Computed values

| Crystal | Space group | Functional | Remark | Net magnetic moment [μB per formula unit] |
|---|---|---|---|---|
| BaCoO2H | P4/mmm | WC | another spin order may be lower | 2.04 |
| Rb2MnSe2 | Ibam | PBE | - | 0.00 |
| Fe5Pt3 | No. 65 | r²SCAN | - | 16.5 |
| Zr9N10 | No. 166 | r²SCAN | - | 0.00 |
| Sr2FeTaO6 | No. 123 | LDA | other calculations of this phase find no net moment | 3.70 |
| Sr2MgReO6 | Fm-3m | PBE | another spin order may be lower | 0.97 |
| FeRh2Ir | No. 119 | r²SCAN | - | 0.00 |
| LiAlAsCl7 | No. 186 | r2SCAN+D4 | - | 0.00 |